Calculated properties

r2SCAN run on MgNi2RuC in #123 finished: CIELAB lightness L* = 80, colour parameter a* = -2, colour coordinate b* = 12, C* value in CIELAB color space = 13
r2SCAN run on YPt2Cu3 in P6/mmm finished: CIELAB lightness L* = 81, colour parameter a* = -1, colour coordinate b* = 7, C* value in CIELAB color space = 7
r2SCAN+rVV10 run on Ca2PdBi2 in C2/m finished: CIELAB lightness L* = 67, colour parameter a* = 2, colour coordinate b* = -1, C* value in CIELAB color space = 2
r2SCAN run on Ni5Ge in Cmmm finished: CIELAB lightness L* = 85, colour parameter a* = -1, colour coordinate b* = 3, C* value in CIELAB color space = 3
r2SCAN run on CaLa5Ga6 in Cmmm finished: CIELAB lightness L* = 85, colour parameter a* = -3, colour coordinate b* = 2, C* value in CIELAB color space = 4
r2SCAN run on AgZn3 in #25 finished: CIELAB lightness L* = 86, colour parameter a* = -1, colour coordinate b* = -5, C* value in CIELAB color space = 5
r2SCAN+rVV10 run on Ba7Bi2SbO2 in I4/mmm finished: CIELAB lightness L* = 64, colour parameter a* = -5, colour coordinate b* = 0.00, C* value in CIELAB color space = 5
r2SCAN run on LaAl7 in #225 finished: CIELAB lightness L* = 89, colour parameter a* = -2, colour coordinate b* = -4, C* value in CIELAB color space = 4
r2SCAN run on YMg2Au in #63 finished: CIELAB lightness L* = 86, colour parameter a* = 1, colour coordinate b* = 0.00, C* value in CIELAB color space = 1
r2SCAN run on La6PdAg5 in #65 finished: CIELAB lightness L* = 75, colour parameter a* = -7, colour coordinate b* = 2, C* value in CIELAB color space = 7
r2SCAN run on LaAu2Sn3 in #12 finished: CIELAB lightness L* = 82, colour parameter a* = 1, colour coordinate b* = 2, C* value in CIELAB color space = 2
r2SCAN run on MgAgGa2 in #139 finished: CIELAB lightness L* = 93, colour parameter a* = 0.00, colour coordinate b* = 0.00, C* value in CIELAB color space = 0.00